DFT results

At the derived from HSE06, and from the study of doping limits (r²SCAN+rVV10, against HSE06's band edges) level, Ag2GeSe2S in Cmc21, #36 shows a span between the two doping limits of 1.11 eV.

At the r²SCAN+rVV10 level, C7H5Cl5OTi in P-1 shows an energy above hull of 150 meV/atom, a cohesive energy of 4.85 eV/atom and a density of 1.92 g/cm³.